crystal, space group, functional, result
ScHf3V8, "Cm, #8", r2SCAN meta-GGA, average Bader volume of Sc 11.7 Å3; average Bader volume of Hf 17.3 Å3; average Bader volume of V 17.6 Å3
Hf2Co3Pt3, Pmmm, r2SCAN meta-GGA, average Bader volume of Hf 11.7 Å3; average Bader volume of Co 12.1 Å3; average Bader volume of Pt 18.8 Å3
Pt3Al2, P-3m1, r2SCAN meta-GGA, average Bader volume of Pt 22.9 Å3; average Bader volume of Al 4.5 Å3
Li2CdP4O12, "Pnma, #62", r2SCAN meta-GGA, average Bader volume of Li 3.5 Å3; average Bader volume of Cd 14.2 Å3; average Bader volume of P 2.9 Å3; average Bader volume of O 16.2 Å3
Zr2FeCu, "P4/mmm, #123", r2SCAN meta-GGA, average Bader volume of Zr 15.3 Å3; average Bader volume of Fe 19.0 Å3; average Bader volume of Cu 18.3 Å3
LaMg2Ge2, P4/mmm, r2SCAN meta-GGA, average Bader volume of La 24.4 Å3; average Bader volume of Mg 8.8 Å3; average Bader volume of Ge 35.1 Å3
Ta3Fe, "Pm-3n, #223", r2SCAN meta-GGA, average Bader volume of Ta 16.7 Å3; average Bader volume of Fe 15.7 Å3
KTeO2Br, "P21/m, #11", r2SCAN meta-GGA, average Bader volume of K 20.6 Å3; average Bader volume of Te 19.2 Å3; average Bader volume of Br 41.9 Å3; average Bader volume of O 16.2 Å3